Computed values

Calculations on KLiBe2F6 [I4, tetragonal] with r2SCAN+rVV10 yield a unit cell volume of 1116 Å³ and a number of formula units Z of 8. Calculations on La2CrO6 [I-42m, tetragonal] with WC yield a unit cell volume of 281.2 Å³ and a number of atoms in the cell of 18.